VSnNbS6 (R3) by r2SCAN+D3(BJ) (remark: another spin order may be lower) => total spin moment per formula unit 1.25 μB
MnReRh4Al6 (I4/mmm) by LDA (remark: another spin order may be lower) => total magnetic moment 2.84 μB per formula unit
Ba2CeFeO6 (Fm-3m) by r2SCAN+U => net magnetic moment 4.0 μB/formula unit
CoNb8Si2Te8 (C2) by r2SCAN+rVV10 (remark: the magnetic order is undecided) => magnetic moment per formula unit 1.80 μB
CaPtAl (Pnma) by r2SCAN => total spin moment 0.00 μB/formula unit
Zn2SeS (P-4m2) by HSE06 => magnetic moment per formula unit 0.00 μB
La2Mn3Ni4Ga3 (P6/mmm) by r2SCAN => net moment 0.00 μB per formula unit
LiZnSi3N5 (P21) by HSE06 => total spin moment 0.00 μB/formula unit
carbon dioxide (Pa-3) by r2SCAN => net moment 0.00 μB per formula unit
NaPuVBr6 (P-31c) by r2SCAN+U => total spin moment per formula unit 0.00 μB
ScZrNi4B4C2 (P4/mmm) by r2SCAN => total magnetic moment per formula unit 0.00 μB
Li3GaO3 (C2221) by r2SCAN => net magnetic moment 0.00 μB/formula unit
La4Cu2F (I4/mmm) by r2SCAN => net moment per formula unit 0.00 μB
thallium(III) chloride (C2/m) by r2SCAN+rVV10 => magnetic moment 0.00 μB per formula unit
CaHg2O3 (C2) by r2SCAN => net magnetic moment per formula unit 0.00 μB
sodium borohydride (Cc) by PBE => magnetic moment 0.00 μB per formula unit